When Be3Ge3O13Zn4 (P-43n, #218) is calculated with r2SCAN, the unit-cell volume (46 atoms) is 529.0 Å³.

We ran BEEF-vdW on intermetallic GdAg2 (I4/mmm, #139) and found that its unit cell volume (6 atoms) is 139.6 Å³.

When intermetallic Co5Mo3 (P4/mmm, #123) is calculated with r2SCAN, the conventional cell volume (8 atoms) is 100.8 Å³.

When CSi4 (R3m, #160) is calculated with PBEsol, the unit-cell volume (hexagonal axes) is 470.4 Å³, the number of formula units Z is 6 and the volume per atom is 15.68 Å³.

When intermetallic HfPd14Cu (P4/mmm, #123) is calculated with r2SCAN, the unit cell volume (Z = 1) is 240.0 Å³.

We ran EAM (force field) on Ti5Pt (Cmmm) and found that its unit cell volume (12 atoms) is 208.1 Å³ and its volume per atom is 17.34 Å³.

We ran r2SCAN-L on Ca2HgGe (Fm-3m) and found that its unit cell volume (Z = 4) is 404.2 Å³.

We ran PBEsol on intermetallic MnPd2Li (Fm-3m, #225) and found that its unit cell volume (Z = 4) is 219.2 Å³ and its volume per atom is 13.70 Å³.

We ran MACE-MPA-0+D3(BJ) (machine-learned potential) on CH4N2Se (P21/c, #14) (remark: doubtful: it relaxed to a cell whose proportions differ from the given one's by over 8%) and found that its unit cell volume (Z = 4) is 412.9 Å³ and its volume per atom is 12.90 Å³.

We ran PBE on chalcopyrite CuGaTe2 and found that its volume of the unit cell is 452.7 Å³ and its number of atoms in the cell is 16.

When ScMoNi6 (Pmm2) is calculated with r2SCAN, the volume of the unit cell (Z = 1) is 95.68 Å³.

When ZrTiTe3 (zirconium titanium telluride) (P21/m, #11) is calculated with r2SCAN, the volume of the conventional unit cell is 273.2 Å³ and the number of formula units Z is 2.

When C3N6Sc2 (R-3c, #167) is calculated with HSE06, the unit cell volume (hexagonal axes) is 898.1 Å³ and the number of atoms in the cell is 66.

When HfIn3NiRh2Zr2 (Amm2, #38) is calculated with r2SCAN, the unit-cell volume is 328.7 Å³ and the number of formula units Z is 2.

When Na3ScI2Br4 (P21/c) is calculated with r2SCAN+rVV10, the unit cell volume (20 atoms) is 603.8 Å³ and the volume per atom is 30.19 Å³.

When intermetallic Fe6Co4NiPd (I4/mmm, #139) is calculated with PBE, the conventional cell volume (24 atoms) is 285.5 Å³ and the volume per atom is 11.90 Å³.